Formula & Space group & Case & Method & Result \\
\hline
W$_{4}$Rh$_{5}$Zn & No. 123 & - & r2SCAN & real part of the dielectric function at 633 nm 3.0; imaginary part of the dielectric constant at a wavelength of 633 nm 36 \\
Cu$_{2}$CdSnTe$_{2}$S$_{2}$ & No. 42 & N replacing S, optimal growth conditions for forming the defect & r2SCAN+rVV10 with HSE06 band edges & formation energy with the Fermi level at midgap 2.73 eV \\